Calculated properties

Crystal  Space group  System  Method  Result
LaAlGe  P6$_3$/mmc  point defect $\mathrm{In_{Al}}$, 1/12 substitution  DFT-r2SCAN  density of electronic states g(E) within roughly 0.4 eV on either side of the Fermi level 0.382 states/eV per atom
Ti$_2$CrRh  P4/mmm  (100) surface, outermost layer 2 Ti, subsurface CrRh  DFT-r2SCAN  work function 3.68 eV